Simulation summary

[r2SCAN+rVV10] Se4Br2 (C2): total magnetic moment per formula unit = 0.00 μB
[HSE06] KBaBiUO7 (Ama2): total magnetic moment per formula unit = 0.00 μB
[r2SCAN] Cs4ZnO3 (P21/c): total magnetic moment per formula unit = 0.00 μB
[HSE06] Sc3URe8 (P3m1) (remark: another spin order may be lower): total magnetic moment per formula unit = 2.12 μB
[PBEsol] CaFeIrGe2 (I-4m2) (remark: other calculations of this phase find no net moment): total magnetic moment per formula unit = 0.81 μB
[r2SCAN+rVV10] CaV3Sb4 (Fmmm): total magnetic moment per formula unit = 1.65 μB
[HSE06] trirutile MgTa2O6: total magnetic moment per formula unit = 0.00 μB
[r2SCAN+SOC] CrCdAlF6 (P312) (remark: another spin order may be lower): total magnetic moment per formula unit = 3.00 μB
[r2SCAN] NaCo3S5 (Cmcm): total magnetic moment per formula unit = 0.00 μB
[r2SCAN] Pm2SeO6 (P21/c) (remark: 4f moments left out): total magnetic moment per formula unit = 0.00 μB
[r2SCAN] BaMgTaN3 (Cmcm): total magnetic moment per formula unit = 0.00 μB
[r2SCAN] Cs3InSn4 (Pmn21): total magnetic moment per formula unit = 0.00 μB
[r2SCAN] PdPtAu (P4/nmm) (remark: the magnetic order is undecided): total magnetic moment per formula unit = 0.69 μB
[r2SCAN] Cu4GeO4 (P4/mmm): total magnetic moment per formula unit = 0.00 μB
[r2SCAN] CaAg4Ga2 (P42/mnm): total magnetic moment per formula unit = 0.00 μB
[AM05] Fe2Pt2Ni3 (I4/mmm) (remark: another spin order may be lower): total magnetic moment per formula unit = 6.02 μB
[r2SCAN] K2SrCl4 (I-42d): total magnetic moment per formula unit = 0.00 μB
[r2SCAN] Cu3I2Br (Imm2): total magnetic moment per formula unit = 0.00 μB
[r2SCAN+rVV10] Ca(SCN)2 (C2/m): total magnetic moment per formula unit = 0.00 μB
[LDA] Ca2Co2N3 (C2/m): total magnetic moment per formula unit = 0.00 μB
[r2SCAN] Al4Sb3As (I-42m): total magnetic moment per formula unit = 0.00 μB
[r2SCAN] UO2 (Fm-3m): total magnetic moment per formula unit = 0.00 μB
[HSE06] Rb2InSbO3 (R3m): total magnetic moment per formula unit = 0.00 μB
[r2SCAN] CeRu6B3 (P-6) (remark: the magnetic order is undecided): total magnetic moment per formula unit = 0.61 μB